Simulation summary

Compound, Symmetry, Case, Method, Remark, Result, expt.
BaCaAg2As2, P-3m1, -, LDA+SOC, without LO-TO splitting, highest-frequency Γ mode without LO–TO splitting 205 cm-1, -
tetragonal ZnCoZr6, I4/mmm, -, r2SCAN meta-GGA, -, on-site magnetic moment m_Co 1.65 μ_B, -
monoclinic La6As3P2Te, C2/m, -, r2SCAN+rVV10, -, modulus of rigidity 43.4 GPa; modulus of elasticity 109 GPa; negative ratio of transverse to axial strain 0.25; theoretical density 5.85 g/cm^3; bulk modulus 72.4 GPa; universal anisotropy 1.0, -
orthorhombic Pd3Ca4Si, Pmm2, -, r2SCAN meta-GGA, -, average volume per atom 24.1 Å3/atom, -
tetragonal actinium oxybromide, P4/nmm, free holes, HSE06 + spin-orbit coupling, -, peak thermoelectric power factor per relaxation time at 300 K 9.6 ×10¹⁰ W/(m K² s); peak thermoelectric power factor per relaxation time at 600 K 25 ×10¹⁰ W/(m K² s); peak thermoelectric power factor per relaxation time at 900 K 40 ×10¹⁰ W/(m K² s), -
tetragonal CuMgP, P4/nmm, -, DFT (PBEsol), -, enthalpy of formation -0.45 eV per atom, -
tetragonal AlRh6Ti, P4/mmm, -, r2SCAN meta-GGA, -, "plasma frequency 4.35 eV; root-mean-square Fermi velocity 3.43 ×10⁵ m/s; ρ·λ 10.0 ×10⁻¹⁶ Ω m²; ω_p,min 4.24 eV; largest principal plasma frequency 4.55 eV; best-axis ρλ 9.14 ×10⁻¹⁶ Ω m²", -
CaAuSi, Pnma, -, r2SCAN meta-GGA, -, V_zz(Ca) 0.35 ×10²¹ V/m²; Ca quadrupolar asymmetry parameter η_Q 0.56; unsigned quadrupole coupling constant (QCC) of Ca 0.345 MHz; highest pure quadrupole resonance frequency of calcium 0.071 MHz; V_zz(Si) 2.79 ×10²¹ V/m²; Si quadrupolar asymmetry parameter η_Q 0.01, -
orthorhombic PdNa2O2, Cmc21, -, r2SCAN meta-GGA, -, hole effective mass along a 1.5 m0; hole effective mass along [010] 7.0 m0; hole eff. mass (c direction) 17 m0, -
triclinic C10H9O3N2Cl·H2O, P1, -, r2SCAN+rVV10, -, average electron effective mass 2.70 m0, -
Sr4Se3S, R-3m, "S on Se's site, site 6c at 0 0 0.25, in the growth that favours it most", r2SCAN+rVV10 with HSE06 band edges, -, charge-state 0 formation energy (E_F at the VB maximum) 0.06 eV, -
tetragonal Y5GeTe4, I4/m, -, r2SCAN+rVV10, -, enthalpy of formation -1.54 eV per atom, -
MnRhCl6, C2, "sheet, 1 layer", DFT-LDA, -, magnetization M 0.50 Bohr magnetons per atom, -
Ge4S6SeTe, R3m, -, DFT (PBEsol), -, softest optical mode frequency at q = 0 (negative if unstable) 54.86 cm-1, -
cubic V3Zr, Fm-3m, -, r2SCAN meta-GGA, without LO-TO splitting, highest-frequency Γ mode without LO–TO splitting 238 cm-1, -
orthorhombic Sn2ZnPt2RhY3, Amm2, -, r2SCAN meta-GGA, -, N_4d(E_F) of Y in states/(eV·Y atom) 0.93; N_4d(E_F) of Rh in states/(eV·Rh atom) 0.55; N_5d(E_F) of Pt in states/(eV·Pt atom) 0.17; N_3d(E_F) of Zn in states/(eV·Zn atom) 0.012; N_5s(E_F) of Sn in states/(eV·Sn atom) 0.032; N_5p(E_F) of Sn in states/(eV·Sn atom) 0.57, -
rhombohedral Hf2CTe, R-3m, -, DFT (PBEsol), -, softest optical mode frequency at q = 0 (negative if unstable) 111.4 cm-1; 300 K lattice-scattering resistivity in the basal plane 21.96 μΩ-cm; c-axis resistivity due to electron-phonon scattering at 300 K 86.18 μΩ-cm; EPC constant λ 0.266; conduction-electron mean free path at 300 K 8.663 nm, -
hexagonal Al3RhZr3Ge2, P-62m, -, r2SCAN meta-GGA, -, enthalpy of formation -0.81 eV per atom, -
Co2Al9(101)/SmSI(0001) stack, -, -, r2SCAN+rVV10, -, smallest cross-interface atomic separation 2.70 Å; dipole potential step across the interface 0.301 eV, -
cubic SnFeRuZr, F-43m, "+2.4% strain along [110], no Poisson relaxation", MACE-MPA-0 (machine-learned potential), -, softest optical mode frequency at q = 0 (negative if unstable) 166.8 cm-1, -
Ti5Fe6Ga, Cmmm, "double counting: fixed, bands: pbesol, kelvin: 600", PBEsol+DMFT at 600 K with a fixed double counting, -, "minimum of the magnetic-ion character at the VBM and at the CBM (DMFT, 0 if gapless or if the gap is set by a wide band) 0.00 %; DMFT average long-lived local moment per Fe atom 0.11 μ_B", -
tetragonal ZnRh2Si, P4/mmm, -, r2SCAN meta-GGA, -, worst-axis ρ_0λ 16.6 ×10⁻¹⁶ Ω m², -
2H-MoSe2, P63/mmc, "N on Se's site, in the growth that favours it most", r2SCAN+rVV10 with HSE06 band edges, "The perfect crystal gains by a distortion that a defect or a carrier set off in another calculation, so it is probably unstable at 0 K, and these numbers are for the undistorted form", charge-state 0 formation energy (E_F at the VB maximum) 1.54 eV; charge-state -1 formation energy (E_F at the VB maximum) 1.93 eV, -
PbS(100)/WSe2(0001) stack, -, -, r2SCAN+rVV10, -, work of separation per unit area 0.41 J m-2; smallest cross-interface atomic separation 3.57 Å; dipole potential step across the interface -0.07 eV, -
Ag(111)–1L-ZrSe2 interface, -, -, r2SCAN+rVV10 with HSE06 band edges, "this method failed a lab check: a barrier's change between two contacts, against spectra", n-type SBH 0.212 eV; p-type SBH 0.830 eV, -
KGeO(PO4), Pna21, "Tm on K's site, site 4a at 0.12 0.78 0.25", r2SCAN with HSE06 band edges, further charges may be stable; 4f levels left out, (0/+2) defect level above the top of the valence band 3.91 eV; (0/+2) defect level below the bottom of the conduction band 1.73 eV, -
Sn(SO3)2, P21/c, "Al on Sn's site, in the growth that favours it most", r2SCAN with HSE06 band edges, further charges may be stable, charge-state -1 formation energy (E_F at the VB maximum) 3.16 eV, -
Ti6Co7Al16, Fm-3m, -, r2SCAN meta-GGA, -, average volume per atom 13.8 Å3/atom, -
orthorhombic AuAg3Sr4, Pmm2, -, r2SCAN meta-GGA, -, elastic stiffness constant C11 46.6 GPa; elastic stiffness constant C12 26.8 GPa; elastic stiffness constant C13 22.1 GPa; elastic stiffness constant C22 54.7 GPa; elastic stiffness constant C23 24.9 GPa; elastic stiffness constant C33 48.0 GPa, -
BaCa4Co2N4, P4/ncc, at 600 K, r2SCAN meta-GGA, -, median mean free path of heat-carrying phonons 15 nm; median velocity of the phonons responsible for heat conduction 2.7 km s⁻¹; κ-weighted median phonon relaxation time 6.5 ps, -
orthorhombic Ag3CoLa2Si4, C222, -, DFT (PBEsol), not the ground state, mixing enthalpy with respect to I4/mmm LaAg2Si2 and I4/mmm LaCo2Si2 58.19 meV atom⁻¹; ν_H 0.281; longitudinal sound velocity v_l (polycrystalline) 5.202 km s⁻¹; aggregate shear-wave velocity V_S 2.869 km s⁻¹; elastic-constant Debye temperature T_D 361.8 K, -
wurtzite indium(III) phosphide, -, C_P center, HSE06 hybrid DFT, -, acceptor ionization energy (-1/0) 0.06 eV; (-1/0) defect level below the bottom of the conduction band 1.42 eV, "InP (F-43m): defect level above the valence band 0.04 eV (for C, acceptor), defect level above the valence band 43 meV, or 0.043 eV (for C, acceptor, photoluminescence)"